Computed values

Rb₃Na₂UF₉ (#164) by r2SCAN+U -> unit-cell volume (Z = 1) 271.4 Å³
V₂Al (#63) by HSEsol -> unit-cell volume (12 atoms) 160.7 Å³
CuFe₃O₆ (#12) by r2SCAN+U -> unit-cell volume (20 atoms) 214.8 Å³, volume per atom 10.74 Å³
MgHfF₆ (#148) by r2SCAN meta-GGA -> unit-cell volume (hexagonal axes) 362.6 Å³, number of formula units Z 3